Simulation summary

Calculations on a dilute Cu solute in Co2MnAl (Fm-3m) with r2SCAN (remark: it replaces Co) yield a ΔH_sol at saturation of -0.17 eV, a volume change ΔV of 3.9 Å³ per solute atom and a magnetic moment of the solute atom of 0.1 μ_B.